| crystal | symmetry | case | functional | adsorption energy of whole NH3 in r2SCAN [eV] |
|---|---|---|---|---|
| V2Hf3Ge3 | P63/mcm, no. 193 | (0001) slab | r2SCAN meta-GGA | -1.03 |